Calculated properties

Ni3 Ta4 (space group P6/mmm)
functional: r²SCAN
bulk modulus: 226 GPa

SrCu2GeSe4 (space group Ama2)
functional: r²SCAN
bulk modulus: 47 GPa